Ru2NiAl3 (space group P-3m1), at 5 GPa; HSE12s; mean atomic volume 12.2 Å3/atom
Br4 Cl4 Cs1 Fr3 (space group Amm2, No. 38); PET-MAD-S 1.6 (machine-learned potential); mean atomic volume 40.9 Å3/atom
Al2 As4 Ga5 Sb3 (space group R3m, No. 160); SOGGA11; mean atomic volume 25.4 Å3/atom
Mg5 Se3 Te3 Zn1 (space group P3m1, No. 156), -1.5% biaxial strain in the (11-20) plane; BLYP; mean atomic volume 30.9 Å3/atom
Cr1 F3 (space group R-3c, No. 167); r²SCAN; mean atomic volume 11.6 Å3/atom
Li2 S4 Sr1 Ti1 (space group I-42m, No. 121); r²SCAN; mean atomic volume 21.6 Å3/atom
C2 K1 N7 O2 (space group P21/c, No. 14); r²SCAN; mean atomic volume 14.1 Å3/atom
Er1 Ir1 Ru1 Zr1 (space group F-43m, No. 216); HSE; mean atomic volume 18.1 Å3/atom